AsCNb2 MAX phase [#194] / GGA-PBE / density of states within about 0.2 eV of the Fermi energy: 0.375 states/eV per atom